First-principles data

## P2S5 (C2/c)
r2SCAN+rVV10 results
EFG tensor eigenvalue Vzz for P: -4.64 ×10²¹ V/m²
η of the EFG at P: 0.09

## V2Si2O7 (#2)
r2SCAN+U results
EFG tensor eigenvalue Vzz for V: -8.08 ×10²¹ V/m²
η of the EFG at V: 0.75
V quadrupolar coupling constant CQ (absolute value): 10.2 MHz
frequency of the uppermost V NQR line: 2.05 MHz
EFG tensor eigenvalue Vzz for Si: 1.93 ×10²¹ V/m²
η of the EFG at Si: 0.52

## EuAg2Zn3 (#191)
DFT (r2SCAN) results
EFG tensor eigenvalue Vzz for Eu: 7.44 ×10²¹ V/m²
η of the EFG at Eu: 0.00
Eu quadrupolar coupling constant CQ (absolute value): 162 MHz
frequency of the uppermost Eu NQR line: 48.7 MHz
EFG tensor eigenvalue Vzz for Ag: -6.35 ×10²¹ V/m²
η of the EFG at Ag: 0.00

## BaCuBe2F8 (#12)
r2SCAN+U results
EFG tensor eigenvalue Vzz for Ba: -16.4 ×10²¹ V/m²
η of the EFG at Ba: 0.35
Ba quadrupolar coupling constant CQ (absolute value): 93.8 MHz
frequency of the uppermost Ba NQR line: 47.9 MHz
EFG tensor eigenvalue Vzz for Cu: 27.5 ×10²¹ V/m²
η of the EFG at Cu: 0.10